Calculated properties

Calculations on TiTa3C2 (space group C2/m) with PET-MAD-S 1.6 (machine-learned potential) yield a cell volume of 327.3 Å³ and a number of atoms in the cell of 24. Calculations on Hg3Sb2Br2 (space group P-1, triclinic) with DFT (LDA) yield a unit cell volume of 224.3 Å³ and a number of formula units Z of 1. With DFT-r2SCAN, we obtain for Cd2HgSeTe2 (space group Cm, monoclinic) a unit cell volume of 397.4 Å³ and a number of atoms in the cell of 12. Calculations on Co2Se (space group Cmcm) with r2SCAN+rVV10 yield a cell volume of 187.6 Å³ and a number of atoms in the cell of 12. Calculations on CuNi4O8 (space group C2/m, monoclinic) with r2SCAN+U yield a unit cell volume of 263.9 Å³ and a number of formula units Z of 2. Calculations on ScZr29In5CBi18 (space group P312, trigonal) with DFT-r2SCAN yield a unit cell volume of 1236 Å³, a number of formula units Z of 1 and a volume per atom of 22.89 Å³. With DFT-r2SCAN, we obtain for Ba7NiIr8F48 (space group P1, triclinic) a volume of the unit cell of 919.0 Å³ and a number of formula units Z of 1. With DFT-HSE06, we obtain for Sb4B2O9 (space group P21212) a unit-cell volume (30 atoms) of 635.4 Å³. Calculations on Ta3Mo (space group P4/nmm, tetragonal) with DFT-PBEsol yield a volume of the conventional unit cell of 135.7 Å³, a number of atoms in the cell of 8 and a volume per atom of 16.96 Å³. Calculations on Sr4Al3GaSi4H4 (space group P3m1) with DFT-PBEsol yield a unit cell volume of 293.4 Å³ and a number of atoms in the cell of 16. Calculations on TiWC2 (space group P4/mmm) with revPBE yield a unit cell volume (4 atoms) of 41.55 Å³ and a volume per atom of 10.39 Å³. With HSE06+D3, we obtain for BiSbSe3 (space group C2/m, monoclinic) a cell volume V (20 atoms) of 577.0 Å³.